Nb₆InSn (Pm3̄); DFT (r2SCAN) (remark: doubtful: the cell and its end members may not have kept one structure); alloy formation enthalpy from the Pm3̄n parent compounds Nb₃Sn and Nb₃In 1.664 meV per atom